Calculated properties

orthorhombic Sr<sub>3</sub>InP<sub>3</sub> [Pnma, orthorhombic], free carriers (electrons)
functional: r²SCAN+SOC
Seebeck coefficient (1e+18 cm⁻³ doping, 300 K): -434 μV K⁻¹
Seebeck coefficient (1e+19 cm⁻³ doping, 300 K): -242 μV K⁻¹
Seebeck coefficient (1e+20 cm⁻³ doping, 300 K): -91 μV K⁻¹
Seebeck coefficient (1e+21 cm⁻³ doping, 300 K): -15 μV K⁻¹

scheelite-type HfSiO4 [I41/a], electrons
functional: r²SCAN+SOC
remark: The electrons are so heavy that they may hop rather than move in bands, which the calculation assumes
Seebeck coefficient (1e+18 cm⁻³ doping, 300 K): -792 μV K⁻¹
Seebeck coefficient (1e+19 cm⁻³ doping, 300 K): -594 μV K⁻¹
Seebeck coefficient (1e+20 cm⁻³ doping, 300 K): -395 μV K⁻¹
Seebeck coefficient (1e+21 cm⁻³ doping, 300 K): -195 μV K⁻¹

monoclinic MgZn<sub>2</sub>Te<sub>3</sub> [Cc, monoclinic], free carriers (electrons)
functional: r²SCAN+SOC
Seebeck coefficient (1e+18 cm⁻³ doping, 300 K): -252 μV K⁻¹
Seebeck coefficient (1e+19 cm⁻³ doping, 300 K): -93 μV K⁻¹
Seebeck coefficient (1e+20 cm⁻³ doping, 300 K): -59 μV K⁻¹

triclinic C<sub>8</sub>H<sub>5</sub>N<sub>4</sub>NaO<sub>4</sub> [P-1, triclinic], free carriers (electrons)
functional: HSE06+SOC
remark: The electrons are so heavy that they may hop rather than move in bands, which the calculation assumes
Seebeck coefficient (1e+18 cm⁻³ doping, 300 K): -666 μV K⁻¹
Seebeck coefficient (1e+19 cm⁻³ doping, 300 K): -468 μV K⁻¹
Seebeck coefficient (1e+20 cm⁻³ doping, 300 K): -272 μV K⁻¹
Seebeck coefficient (1e+21 cm⁻³ doping, 300 K): -90 μV K⁻¹